compound  symmetry  method  energy of the dominant peak in the electron energy-loss spectrum from time-dependent DFT [eV]
NaLi2Ag2  P4/mmm  time-dependent r2SCAN  8.3
wurtz-stannite copper zinc silicon sulfide  -  time-dependent r2SCAN  19.7
Tc3N2  R-3m, no. 166  time-dependent r2SCAN  30.5